## LaYO₃ (lanthanum yttrium oxide) (space group P2₁/m, no. 11), holes
HSE06 + spin-orbit coupling results
Seebeck coefficient S at room temperature and doping concentration 1e+18 cm⁻³: 730 uV/K
Seebeck coefficient S at room temperature and doping concentration 1e+19 cm⁻³: 531 uV/K
Seebeck coefficient S at room temperature and doping concentration 1e+20 cm⁻³: 333 uV/K
Seebeck coefficient S at room temperature and doping concentration 1e+21 cm⁻³: 142 uV/K

## BaMnO₂At (space group Cmcm, no. 63)
HSE results
calculated electronic band gap: 3.22 eV

## hexagonal TlNiF₃
r²SCAN+U results
net magnetization: 0.11 T
experiment: saturation moment per atom 0.084 μB (6H, 77 K)

## HfNbV₂N₄ (space group P4/mmm, no. 123)
HSE results
net magnetic moment μ: 0.46 Bohr magnetons per atom

## Ag4Ni3Sb2O10 (space group C2/m)
r²SCAN+U results
electron effective mass m*: 0.44 m_0

## RaLaCuO₂(BO₃) (space group P4bm, no. 100)
r²SCAN shifted to the HSE06 gap results
long-wavelength refractive index: 2.06
clamped-ion dielectric permittivity ε(∞): 4.25
index of refraction at 589 nm: 2.17
long-wavelength birefringence: 0.271
optical birefringence at 589 nm: 0.392
Abbe no.: 10

## SrPdP (space group P6₃/mmc, no. 194)
r²SCAN results
centroid of the Sr-projected phonon DOS: 111 cm^-1
centroid of the Pd-projected phonon DOS: 115 cm^-1
centroid of the P-projected phonon DOS: 231 cm^-1

## Ba₃Sr₂Sb₃ (space group P6₃/mcm, no. 193)
r²SCAN+rVV10 shifted to the HSE06 gap results
calculated absorption onset energy minus bandgap: 0.46 eV
photon energy at which the direct absorption coefficient reaches 10 μm⁻¹: 1.80 eV
α_direct at λ = 589 nm: 19 per μm
ideal solar cell efficiency for a 0.5 μm thick absorber with direct absorption only: 11.3 %

## ZrPd₅ (space group Cmmm, no. 65)
mBEEF results
heat of formation: -0.66 eV atom⁻¹

## Ba₂ZrO₄ (space group I4/mmm, no. 139), cell parameters taken from Ba₂AlO₄
PET-OMAD-S (machine-learned potential) results
incompressibility: 211 GPa

## Ba₄GeSeBr₂ (space group P2/m, no. 10)
r²SCAN+rVV10 results
α_s (opaque sample): 78 %
visible light transmittance of a 10 nm film: 65 %
width of the energy range where the principal components of Re ε differ in sign: 0.00 eV
average interband ε₂ between 800 and 2500 nm: 4.3

## CsLaNiBr₆ (space group P312, no. 149)
r²SCAN+U+rVV10 results
E above hull: 111 meV/atom
density: 3.83 g/cm^3

## TlCu₃S₃ (space group Pm3̄n, no. 223)
r²SCAN results
D(E_F): 0.64 per eV per atom

## HoPtSn (space group P-62m)
r²SCAN results
remark: without LO-TO splitting
highest Γ-point phonon frequency: 176 cm^-1

## ScIn₂AlO₆ (space group R3, no. 146)
r²SCAN results
Fröhlich α (electrons): 1.34
E_b (electron polaron): 108 meV
electron-polaron mass m_pol: 0.45 m_0
hole–LO-phonon Fröhlich coupling α_h: 4.70
hole-polaron binding energy E_b: 398 meV
polaronic hole mass: 15 m_0

## La2Pd3AuSi4 (space group P-4m2)
r²SCAN results
incompressibility: 128 GPa